Calculated properties

At the PBEsol level, Mn2ReAl5 intermetallic (space group Amm2) shows a volume of the conventional unit cell of 441.3 Å³ and a number of atoms in the cell of 32.

According to HSE06, Na2Sb2SeS3 (space group Pm) has a volume of the conventional unit cell (8 atoms) of 192.5 Å³ and a volume per atom of 24.07 Å³.